First-principles data

Task: estimate the r2SCAN+rVV10 result for KGaTe2 (Cc).
Answer: unit cell volume (64 atoms) 2235 Å³ and volume per atom 34.92 Å³

Task: estimate the PET-OMat-S (machine-learned potential) result for GaAlBP₃ (#156).
Answer: unit-cell volume (6 atoms) 106.4 Å³

Task: estimate the r2SCAN+rVV10 result for BaAsSe3 (Pna21).
Answer: unit cell volume (20 atoms) 590.2 Å³

Task: estimate the PET-OMAD-S (machine-learned potential) result for CaNb2O6 (C2/m).
Answer: volume of the conventional unit cell 245.7 Å³ and number of formula units Z 2

Q: What does PBEsol give for CsPbTlCl₆ (#149)?
A: The cell volume (9 atoms) is 332.8 Å³ and the volume per atom is 36.97 Å³.

Task: estimate the PET-MAD-S 1.6 (machine-learned potential) result for La₅TiAl₂C₂ (#139).
Answer: unit cell volume 509.0 Å³ and number of atoms in the cell 20

Task: estimate the r2SCAN+rVV10 result for Y₂W₂O₇ (#8).
Answer: volume of the unit cell 524.5 Å³ and number of formula units Z 4

Q: What does PBEsol give for W₃Nb (#25)?
A: The volume of the conventional unit cell is 131.1 Å³ and the number of atoms in the cell is 8.